Simulation summary

We ran PBEsol on Nb6WPt (space group I4/mmm) and found that its volume is 16.9 Å³ per atom. When ZnInGaO4 (indium gallium zinc oxide) (space group R3m, rhombohedral) is calculated with Boltzmann equation in r²SCAN, the share of the lattice thermal conductivity that is tunnelling between modes at 300 K by the Boltzmann equation in r2SCAN is 0.99 %, the ratio of the lattice thermal conductivity in r2SCAN at 300 K in the best direction to that in the worst is 1.51, the lattice thermal conductivity in r2SCAN at 300 K in the worst direction is 16.75 W/(m K), the mean width of the phonons, as a share of their frequency, in r2SCAN at 300 K is 1.4 % and the mean lattice thermal conductivity at 300 K by the Boltzmann equation in r2SCAN is 22.39 W/(m K). When 1T-cobalt ditelluride is calculated with r²SCAN+rVV10, the bulk modulus is 54 GPa. When HgCu2GeSe2S2 (space group Fmm2, orthorhombic) is calculated with r2SCAN, the mean phonon frequency (Cu) is 114 cm-1, the mean phonon frequency (Hg) is 57 cm-1, the mean phonon frequency (Ge) is 194 cm-1, the mean phonon frequency (Se) is 158 cm-1 and the mean phonon frequency (S) is 255 cm-1. When CsBiCrCl6 (space group C2) is calculated with r²SCAN+U+rVV10, the calculated least direct gap is 1.69 eV and the calculated band gap with spin-orbit coupling is 1.45 eV. We ran r2SCAN on AlPdIrMn (space group I-4m2, tetragonal) and found that its field gradient Vzz (Mn) is -0.75 ×10²¹ V/m², its field gradient's asymmetry (Mn) is 0.00, its quadrupole coupling size (Mn) is 5.96 MHz, its highest NQR line (Mn) is 1.79 MHz, its field gradient Vzz (Pd) is 4.24 ×10²¹ V/m² and its field gradient's asymmetry (Pd) is 0.00. We ran r²SCAN+rVV10 on Zr2UTl2Se6 (space group C2/m, monoclinic) and found that its magnetic moment is 0.33 μB per atom. We ran r²SCAN+U on SrCrSi4O10 (space group P4/ncc) (at 300 K) and found that its isochoric heat capacity is 1.98 MJ/(m³ K). When CuInTe2 (copper indium telluride) (space group Pmn2_1, orthorhombic) is calculated with r²SCAN+rVV10, the states at the Fermi level per eV per atom of its element (Cu 3d) is 0.008, the states at the Fermi level per eV per atom of its element (In 5s) is 0.00, the states at the Fermi level per eV per atom of its element (In 5p) is 0.00, the states at the Fermi level per eV per atom of its element (Te 5s) is 0.00 and the states at the Fermi level per eV per atom of its element (Te 5p) is 0.008. When InSrNaF6 (space group P-31c, trigonal) is calculated with HSE06, the calculated band gap is 7.79 eV. When CdRuLi2H6 (space group Cm, monoclinic) is calculated with HSE06, the calculated band gap is 3.79 eV. When Ti dopant on the interfacial Pt site of the PtSi(001)/Si(001) contact (2D concentration of 0.84×10¹⁴ atoms per cm²) is calculated with HSE06 (remark: an idealized interface; the same calculation in r2SCAN failed its lab check), the electron barrier is 0.88 eV and the hole barrier is 0.27 eV. We ran r2SCAN on La4Ge5Si2 (space group P2/m, monoclinic) and found that its nearest neighbours (Si–Si) is 2.37 Å, its nearest neighbours (Ge–Si) is 2.47 Å, its nearest neighbours (Ge–Ge) is 2.60 Å and its nearest neighbours (La–Ge) is 3.14 Å. When K4FrF5 (space group C2/m, monoclinic) is calculated with r2SCAN, the rms displacement along one axis at 0 K (Fr) is 0.041 Å, the rms displacement along one axis at 0 K (K) is 0.062 Å and the rms displacement along one axis at 0 K (F) is 0.076 Å. We ran SevenNet-0 (machine-learned potential) on FePtCo4 (space group Pmm2, orthorhombic) and found that its volume is 11.8 Å³ per atom. We ran r²SCAN with HSE06 band edges on a H interstitial defect in Ag2ErTbSe4 (space group Cmm2, orthorhombic) (remark: further charges may be stable; 4f levels left out) and found that its transition level above valence band (+1/-1) is 1.05 eV and its transition level below conduction band (+1/-1) is 0.77 eV. When LiNa2OCl (space group P4/mmm, tetragonal) is calculated with r2SCAN, the energy above hull is 53 meV/atom, the cohesive energy is 3.36 eV/atom and the density is 2.23 g/cm³. When AgAlTeSe (space group I212121) is calculated with r2SCAN, the refractive indices for light polarised (along a) is 2.628, the refractive indices for light polarised (along b) is 2.652 and the refractive indices for light polarised (along c) is 2.593. When ThCr2CsO8 (space group P-1, triclinic) is calculated with r²SCAN+U shifted to the HSE06 gap, the refractive index at 589 nm (at 38° from c) is 2.00, the refractive index at 589 nm (at 21° from a) is 2.17 and the refractive index at 589 nm (at 19° from b) is 2.34. We ran r2SCAN on Ba7Sr2Ag2 (space group Cm) and found that its mean Bader basin volume (Ba) is 51.1 Å³, its mean Bader basin volume (Sr) is 69.2 Å³ and its mean Bader basin volume (Ag) is 53.2 Å³. We ran r²SCAN+U on MnCoSr2O6 (space group I4/mmm, tetragonal) and found that its absorption of a small sphere in water (400 to 700 nm) is 18 μm²/μm³ and its absorption of a small sphere in water (700 to 1350 nm) is 16 μm²/μm³. We ran HSE12s on Ir2Rh3Pt2 (space group C2/m) and found that its volume is 14.0 Å³ per atom. We ran r2SCAN on Ta4N5 (space group I4/m, tetragonal) and found that its vibrational free energy (50 K) is 68 meV/atom, its vibrational free energy (100 K) is 66 meV/atom, its vibrational free energy (200 K) is 56 meV/atom, its vibrational free energy (298 K) is 38 meV/atom, its vibrational free energy (600 K) is -51 meV/atom and its vibrational free energy (1000 K) is -224 meV/atom. We ran r2SCAN on Tl3Ra (space group P6_3/mmc, hexagonal) and found that its width of hyperbolic range is 0.00 eV and its mean interband ε2 from 800 to 2500 nm is 33.